Simulation summary

[r2SCAN] TiVB4 in P6/mmm: phonon-limited resistivity at 300 K along the best direction = 7.58 μΩ cm, ratio of the highest to the lowest resistivity by direction = 1.17, phonon-limited resistivity at 77 K by Ziman's formula in r2SCAN = 0.30 μΩ cm, rise of the phonon-limited resistivity with temperature at 300 K in r2SCAN = 0.505 % per K, Drude lifetime of the electrons at 300 K in r2SCAN = 19.0 fs, plasma energy in r2SCAN = 5.68 eV